Compound, Symmetry, Case, Theory, Average isomer shift relative to NpAl2 [mm/s]
NaNp5S8, I-4, Mössbauer signal from 237Np nuclei, DFT (r2SCAN), 26